1. ScHfSb (space group Cmcm): r2SCAN+rVV10 average volume per atom 23.6 Å³/atom
2. NaMnCrF6 (space group R3): PBE maximum atomic magnetic moment μ_max 4.11 μB, volume magnetization μ_0M 0.75 T, E(lowest non-FM order) − E(FM) 7.8 meV per magnetic atom [experimental value: NaMnCrF6 (phase not stated): saturation moment per atom = 0.67 μB (4.2 K)]
3. KPdCrF₆ (space group F-43m), transition: Curie: r2SCAN+U fit to orders, Monte Carlo Curie point from a fit to magnetic orderings 159 K
4. RhPtAl₂ (space group P4/mmm): PBEsol stiffness matrix element C44 100.2 GPa
5. Sr2CuTaO6 (space group C2/m): HSE06 ΔE_f -2.41 eV atom⁻¹
6. Rb₂ScOF₃ (space group Immm): r²SCAN mass per unit volume 3.98 g cm⁻³, cohesive energy 4.94 eV atom⁻¹
7. Ca3NSb (space group Pm-3m), +3.6% uniaxial strain along [001], other dimensions held: MACE-MPA-0 (machine-learned potential) elastic strain energy 9.516 meV per atom, σ_uniaxial (tensile > 0) 3.490 GPa
8. NiIrZnGa (space group R-3m): r²SCAN average volume per atom 12.8 Å³/atom
9. BaAlGeH (space group P3m1), under uniaxial strain of +1.6% in the [0001] direction: PBEsol average strain perpendicular to the loading direction -0.235 %
10. SrHf₂TaS₆ (space group C2/m): r²SCAN maximum atomic magnetic moment μ_max 0.68 μB, volume magnetization μ_0M 0.00 T, magnitude of the spin polarization at the Fermi level 0.0 %, E(lowest non-FM order) − E(FM) -30 meV per magnetic atom
11. SnZrSe₄ (space group I-4): MS2 average volume per atom 32.7 Å³/atom
12. TlCuHfSe₃ (space group Cmcm), temperature: 300: Boltzmann equation in PET-MAD, on a structure that the potential relaxed and DFT didn't mean LTC at 300 K (phonon Boltzmann equation, machine-learned force field) 0.87 W m⁻¹ K⁻¹, MLIP-BTE lattice thermal conductivity κ_L in the best-conducting direction at 300 K 1.27 W m⁻¹ K⁻¹, phonon thermal conductivity κ_ph in the direction where it is lowest, from the Boltzmann equation with an ML potential at 300 K 0.25 W m⁻¹ K⁻¹, anisotropy factor κ_lat(max)/κ_lat(min) at T = 300 K from the BTE with MLIP force constants 5.13, Tr(κ_L)/3 of the isotope-pure crystal at 300 K from the phonon Boltzmann equation with an ML interatomic potential 0.88 W m⁻¹ K⁻¹, phonon ⟨Γ/ω⟩ at 300 K (MLIP, BTE) 5.3 %